Simulation summary

Crystal & Space group & Method & Result \\
\hline
SrMg2O3 (strontium magnesium oxide) & Immm & PBEsol & conventional cell volume 145.9 Å³; number of formula units Z 2; volume per atom 12.16 Å³ \\
MgMoN2 & P63/mmc & r2SCAN & unit cell volume 77.19 Å³; number of formula units Z 2; volume per atom 9.649 Å³ \\
ScInAl2O6 & R3 & MACE-MPA-0 (machine-learned potential) & volume of the unit cell (hexagonal axes, 30 atoms) 309.0 Å³ \\
SrMn4O7 (strontium manganese oxide) & C2/c & PBE+U & unit cell volume 751.2 Å³; number of atoms in the cell 48; volume per atom 15.65 Å³ \\
Ag2HfF6 (silver hafnium fluoride) & P-62m & r2SCAN & cell volume 111.5 Å³; number of formula units Z 1 \\
intermetallic TiNbAu & P4/nmm & HSE06 & unit-cell volume 102.8 Å³; number of atoms in the cell 6; volume per atom 17.13 Å³ \\
Rb2PbBr6 (rubidium lead bromide) & I4/m & r2SCAN+rVV10 & unit cell volume (Z = 2) 610.6 Å³ \\
DyCoSi (dysprosium cobalt silicide) & Pnma & PBE & unit cell volume 197.0 Å³; number of formula units Z 4 \\
La5Sb2As2Te & P63/mmc & r2SCAN & volume of the unit cell 659.6 Å³; number of atoms in the cell 20 \\
intermetallic CoZnGa & P4/nmm & r2SCAN & unit cell volume 76.02 Å³; number of formula units Z 2 \\
In2Ga2SeTe3 & Fmm2 & LDA & volume of the unit cell 846.9 Å³; number of atoms in the cell 32 \\
CaCd2P2 & P-3m1 & r2SCAN-L & unit cell volume 112.4 Å³; number of formula units Z 1; volume per atom 22.47 Å³ \\
intermetallic CaPb2 & P-3m1 & optB86b-vdW & cell volume 94.98 Å³; number of atoms in the cell 3 \\
Sc2PbSnO6 & R3 & SG4 & unit cell volume (hexagonal axes) 389.2 Å³; number of formula units Z 3; volume per atom 12.97 Å³ \\
InGa2Sb3 (indium gallium antimonide) & I-4m2 & BLYP & cell volume 417.6 Å³; number of atoms in the cell 12 \\
Ge5Sn & I-4m2 & r2SCAN & cell volume V (Z = 2) 297.4 Å³ \\